crystal, space group, system, functional, remark, result
Bi₂S₆Sr₅Te₂, #164, electron carriers, HSE06 + SOC, -, Seebeck coefficient at 300 K and a carrier concentration of 1e+18 cm⁻³ -298 μV K⁻¹; Seebeck coefficient at 300 K and a carrier concentration of 1e+19 cm⁻³ -106 μV K⁻¹; Seebeck coefficient at 300 K and a carrier concentration of 1e+20 cm⁻³ -35 μV K⁻¹
ordered MgTe₀.₂₅Se₀.₅S₀.₂₅, #115, electron carriers, HSE06 + SOC, -, Seebeck coefficient at 300 K and a carrier concentration of 1e+18 cm⁻³ -303 μV K⁻¹; Seebeck coefficient at 300 K and a carrier concentration of 1e+19 cm⁻³ -128 μV K⁻¹; Seebeck coefficient at 300 K and a carrier concentration of 1e+20 cm⁻³ -34 μV K⁻¹
calcium ferrite-type CaAl₂O₄, #62, electron carriers, r2SCAN + SOC, -, Seebeck coefficient at 300 K and a carrier concentration of 1e+18 cm⁻³ -507 μV K⁻¹; Seebeck coefficient at 300 K and a carrier concentration of 1e+19 cm⁻³ -311 μV K⁻¹; Seebeck coefficient at 300 K and a carrier concentration of 1e+20 cm⁻³ -135 μV K⁻¹; Seebeck coefficient at 300 K and a carrier concentration of 1e+21 cm⁻³ -36 μV K⁻¹
InSiTe3, C2/m, holes, r2SCAN + SOC, "The undoped crystal's own electrons and holes change the coefficient by 10 μV/K or more up to 10¹⁸ per cm³ at 600 K and up to 10¹⁹ at 900 K, and the second set's often at heavier doping and lower temperature too. Those values, of which some even have their sign reversed, hang on the gap, and on giving electrons and holes the same relaxation time. r2SCAN usually makes a gap too narrow. HSE06 gives these bands a gap of 0.91 eV", Seebeck coefficient at 300 K and a carrier concentration of 1e+18 cm⁻³ 442 μV K⁻¹; Seebeck coefficient at 300 K and a carrier concentration of 1e+19 cm⁻³ 257 μV K⁻¹; Seebeck coefficient at 300 K and a carrier concentration of 1e+20 cm⁻³ 137 μV K⁻¹; Seebeck coefficient at 300 K and a carrier concentration of 1e+21 cm⁻³ 49 μV K⁻¹